Simulation summary

## Al₂Ga₉Zn (space group P4/mmm)
r²SCAN results
electrons per atom (filled shells, Al 3p): 1.9
band centre from the Fermi level (filled shells, Al 3p): -4.39 eV

## BaZn12 (space group I4/mmm)
r²SCAN results
electrons per atom (filled shells, Ba 5p): 6.0
band centre from the Fermi level (filled shells, Ba 5p): -13.11 eV
electrons per atom (filled shells, Zn 3d): 10
band centre from the Fermi level (filled shells, Zn 3d): -7.63 eV

## Ba₂GaIrN (space group P4/mmm)
r2SCAN+rVV10 results
electrons per atom (filled shells, Ba 5p): 5.9
band centre from the Fermi level (filled shells, Ba 5p): -13.54 eV
electrons per atom (filled shells, Ir 5d): 7.7
band centre from the Fermi level (filled shells, Ir 5d): -2.75 eV
electrons per atom (filled shells, Ga 4s): 1.7
band centre from the Fermi level (filled shells, Ga 4s): -5.66 eV

## AuPd₁₂Pt₅ (space group C2/m)
r²SCAN results
electrons per atom (filled shells, Pd 4d): 9.2
band centre from the Fermi level (filled shells, Pd 4d): -2.66 eV
electrons per atom (filled shells, Pt 5d): 8.9
band centre from the Fermi level (filled shells, Pt 5d): -3.00 eV
electrons per atom (filled shells, Au 5d): 9.7
band centre from the Fermi level (filled shells, Au 5d): -4.17 eV

## AgCuSb₂Sr (space group I4̄m2)
r2SCAN+rVV10 results
electrons per atom (filled shells, Cu 3d): 9.8
band centre from the Fermi level (filled shells, Cu 3d): -3.14 eV
electrons per atom (filled shells, Ag 4d): 9.8
band centre from the Fermi level (filled shells, Ag 4d): -5.65 eV
electrons per atom (filled shells, Sb 5s): 1.7
band centre from the Fermi level (filled shells, Sb 5s): -10.01 eV

## Ba₃Fe₁₀O₂₀Sn (space group C2/m)
r2SCAN+U results
electrons per atom (filled shells, Ba 5p): 5.9
band centre from the valence band top (filled shells, Ba 5p): -10.85 eV
electrons per atom (filled shells, Fe 3d): 5.7
band centre from the valence band top (filled shells, Fe 3d): -4.97 eV
electrons per atom (filled shells, Sn 5s): 0.6
band centre from the valence band top (filled shells, Sn 5s): -6.28 eV

## BaNiIrZn (space group R3m)
r²SCAN results
electrons per atom (filled shells, Ba 5p): 6.0
band centre from the Fermi level (filled shells, Ba 5p): -13.91 eV
electrons per atom (filled shells, Ni 3d): 8.9
band centre from the Fermi level (filled shells, Ni 3d): -1.86 eV
electrons per atom (filled shells, Ir 5d): 8.5
band centre from the Fermi level (filled shells, Ir 5d): -2.45 eV

## C12H8N6O2S (space group C2/c)
r2SCAN+rVV10 results
electrons per atom (filled shells, C 2p): 2.8
band centre from the valence band top (filled shells, C 2p): -4.39 eV
electrons per atom (filled shells, H 1s): 0.7
band centre from the valence band top (filled shells, H 1s): -5.28 eV
electrons per atom (filled shells, O 2p): 4.7
band centre from the valence band top (filled shells, O 2p): -4.17 eV